We ran r²SCAN on AgSe2 in Pnnm and found that its density of electronic states at ε_F is 0.44 per eV per atom.
When Na₂CaLaF₈ in No. 47 is calculated with r²SCAN, the free-carrier plasma frequency is 1.57 eV, the root-mean-square Fermi velocity is 1.94 ×10⁵ m/s, the ρ_0 × λ is 43.3 ×10⁻¹⁶ Ω m², the plasma frequency along the direction where it is lowest is 0.13 eV, the maximum Drude plasma frequency is 2.70 eV and the product of resistivity and electron mean free path along the most favourable axis is 14.7 ×10⁻¹⁶ Ω m².
We ran rev-vdW-DF2 on zinc germanium diarsenide in No. 115 (remark: doubtful: it includes the strain energy of another functional's geometry) and found that its energy relative to the I-42d phase is 21.86 meV atom⁻¹.
When GeS on PdS2 is calculated with r²SCAN+rVV10 with HSE06 band edges (remark: this method failed a lab check: barrier for holes), the ΔE_v (PdS₂ relative to GeS) is -0.651 eV.
We ran r²SCAN on Cs3Rb2AuSb2 in R-3m and found that its theoretical density is 4.832 g/cm3, its ⟨d_NN⟩ is 3.371 Å, its a-axis lattice constant is 6.356 Å, its cell parameter along the c axis is 29.76 Å and its avg. NN distance at the Au site (2 neighbors) is 2.670 Å.
We ran r²SCAN+rVV10 on Mn₂PtS₆ in No. 12 and found that its cohesive energy including spin-orbit coupling is 4.09 eV per atom.
We ran r²SCAN on ScIn(AsO4)2 in I-4m2 (at 600 K) and found that its cubic force at classical thermal amplitudes (% of harmonic) is 20, its % of heat-carrying phonon scattering from 4ph processes is 12 and its percentage of κ_lat carried by phonon coherences is 19.
We ran r²SCAN+rVV10 with HSE06 band edges on hexagonal BeO (11-20) covered by orthorhombic Ca₂Si (100) and found that its ΔE_v (Ca₂Si relative to BeO) is 6.60 eV and its ΔE_c (Ca₂Si relative to BeO) is -2.32 eV.
We ran r²SCAN on Sc₃CoGa₅ in No. 38 and found that its magnetic moment is 0.00 μ_B/atom.
We ran r²SCAN on BaSr₂F₈ in No. 71 and found that its calculated band gap is 0.00 eV.
When MnCu4Au5 in P4/mmm is calculated with r²SCAN, the optical reflectivity R at 450 nm is 54 %, the optical reflectivity R at 550 nm is 64 %, the optical reflectivity R at 633 nm is 73 % and the optical reflectivity R at 650 nm is 75 %.
We ran HSE06 + spin-orbit coupling on holes in Ag3Bi3SnSe8 in R-3m and found that its maximum PF/τ at 300 K is 22 ×10¹⁰ W/(m K² s), its maximum PF/τ at 600 K is 66 ×10¹⁰ W/(m K² s) and its maximum PF/τ at 900 K is 100 ×10¹⁰ W/(m K² s).
When Ag₂Tl₂S₃Te in No. 1 is calculated with r²SCAN, the a-axis lattice constant is 6.016 Å, the b-axis length is 6.138 Å, the cell parameter along the c axis is 7.364 Å, the theoretical density is 6.338 g/cm3, the ⟨d_NN⟩ is 2.580 Å and the average distance d_avg from Te to the 4 nearest atoms is 2.814 Å.
We ran r²SCAN on a random alloy of IrAl0.733Y0.267 in Pm-3m and found that its mixing energy is 134.9 meV atom⁻¹, its enthalpic interaction parameter is 1.379 eV per shared site, its net magnetic spin moment μ_spin is 0.00 μ_B/atom, its theoretical density is 12.89 g/cm3 and its deviation from Vegard's law, (V − V_Vegard)/V_Vegard is 1.3 %.
We ran r²SCAN on Er5Si3 on Si(111), with segregated B and found that its interfacial energy γ is 0.61 J m⁻².
We ran GGA-PBEsol on triiron boride in No. 121 (ε_biax = -3.6% in the (100) plane) and found that its cell parameter along the c axis is 3.995 Å, its theoretical density is 8.354 g/cm3, its ⟨d_NN⟩ is 2.079 Å, its shortest bond length from Fe to its first coordination sphere is 2.068 Å, its longest Fe bond length in the first coordination shell is 2.852 Å and its strain perpendicular to the (100) plane is 3.633 %. Experiment gives unstrained Fe3B (phase not stated) a density of 7.383 g/cm³ (X-ray).